* BiPdDy in #216: PBE (remark: not the ground state) unit cell volume 310.9 Å³, number of formula units Z 4
* NbScB4 in #191: r2SCAN conventional cell volume (18 atoms) 170.3 Å³
* KCl in F-43m: PET-OMAD-S (machine-learned potential) cell volume V 336.9 Å³, number of atoms in the cell 8
* tetragonal CHN: HSE06+D3 (remark: doubtful: two programs disagree under rVV10) unit cell volume 83.23 Å³, number of atoms in the cell 6
* CuPt-ordered GaInAs2 in #160: r2SCAN+rVV10 unit-cell volume (hexagonal axes) 303.5 Å³, number of formula units Z 3
* RbAu3Se2 in P-3m1: vdW-DF-cx (remark: doubtful: it relaxed to a cell whose proportions differ from the given one's by over 8%) cell volume V 162.4 Å³, number of atoms in the cell 6
* Pt4AlGa7 in P-43m: r2SCAN unit cell volume 208.1 Å³, number of atoms in the cell 12
* PrNiGe3 in I4mm: LDA conventional cell volume 176.6 Å³, number of formula units Z 2, volume per atom 17.66 Å³
* Ge2ZrHfO6 in Pmm2: MACE-MPA-0 (machine-learned potential) unit cell volume 144.3 Å³, number of formula units Z 1, volume per atom 14.43 Å³
* Ni3Pt3Fe2 in #99: EAM (force field) cell volume V 97.66 Å³, number of formula units Z 1
* SmMn4Sn6 in C2: PBE volume of the conventional unit cell (22 atoms) 457.2 Å³
* GaCr2C in #194: vdW-DF-cx unit-cell volume 86.96 Å³, number of formula units Z 2